The (010) surface of K2ZnCl4 [Pna21] (ending in K over 2 Cl, from the bulk band edges) was studied in HSE, where its valence band maximum below the vacuum level equals 7.25 eV.

PbWO3(SeO3) [P-1] was studied in r²SCAN, where its single-crystal elastic constant C45 equals 1.8 GPa, its single-crystal elastic constant C46 equals 6.5 GPa and its single-crystal elastic constant C56 equals 2.0 GPa.